Simulation summary

- Sr6PbSnO2 (space group No. 123): MACE-MPA-0+D3(BJ) (machine-learned potential) unit cell volume 267.0 Å³, number of formula units Z 1
- CdAs2O6 (space group No. 162): DFT (PBE) conventional cell volume 104.1 Å³, number of formula units Z 1